Calculated properties

LaAlH$_6$ (R$\bar{3}$m), temperature: 600, doping: 21 by a relaxation time of 10 fs in r2SCAN with spin-orbit coupling -> power factor S²σ at optimal electron doping at 600 K for a relaxation time of 10 fs 71.1 μW/(cm K²), (S²σ)_max for hole doping (CRTA, τ = 10 fs, T = 600 K) 45.7 μW/(cm K²)
RbK2As (Fm-3m), temperature: 600, doping: 21 by a relaxation time of 10 fs in r2SCAN with spin-orbit coupling -> power factor S²σ at optimal electron doping at 600 K for a relaxation time of 10 fs 4.5 μW/(cm K²), (S²σ)_max for hole doping (CRTA, τ = 10 fs, T = 600 K) 44.6 μW/(cm K²)
Na$_2$AuBi (Cmcm), temperature: 600, doping: 19 by a relaxation time of 10 fs in r2SCAN with spin-orbit coupling -> power factor S²σ at optimal electron doping at 600 K for a relaxation time of 10 fs 24.8 μW/(cm K²), (S²σ)_max for hole doping (CRTA, τ = 10 fs, T = 600 K) 43.9 μW/(cm K²)
NdN (Fm-3m), temperature: 600, doping: 20 by a relaxation time of 10 fs in r2SCAN with spin-orbit coupling -> power factor S²σ at optimal electron doping at 600 K for a relaxation time of 10 fs 18.7 μW/(cm K²), (S²σ)_max for hole doping (CRTA, τ = 10 fs, T = 600 K) 98.8 μW/(cm K²)
HfS3 (P21/m), temperature: 600, doping: 21 by a relaxation time of 10 fs in r2SCAN with spin-orbit coupling -> power factor S²σ at optimal electron doping at 600 K for a relaxation time of 10 fs 29.1 μW/(cm K²), (S²σ)_max for hole doping (CRTA, τ = 10 fs, T = 600 K) 34.2 μW/(cm K²)